DFT results

At the r2SCAN meta-GGA level, AsO7PZn2 [Cm, #8] shows an energy above hull of 13 meV/atom, a cohesive energy of 4.47 eV/atom and a density of 4.60 g/cm³.

According to r²SCAN+rVV10, K3CeSb2Te6 [C2/m] has an energy above hull of 8 meV/atom, a cohesive energy of 3.26 eV/atom, a density of 4.86 g/cm³ and a formation energy with spin-orbit coupling of -0.941 eV/atom.

According to r²SCAN+rVV10, Br8Ca3Cd [R-3m, #166] has an energy above hull of 8 meV/atom, a cohesive energy of 3.63 eV/atom and a density of 3.87 g/cm³.

According to r²SCAN+rVV10, CuC4N10H10Cl2 [P-1] has an energy above hull of 254 meV/atom, a cohesive energy of 4.15 eV/atom and a density of 2.07 g/cm³.